{"formula": "VO(HPO₄)·2H₂O", "sg": "P2₁/c", "xc": "r2SCAN+U+rVV10", "hole density-of-states effective mass [m₀]": 19, "effective valence band density of states (300 K) [cm⁻³]": 2.1e+21, "splitting between the top valence band and the next same-spin band [eV]": 0.00}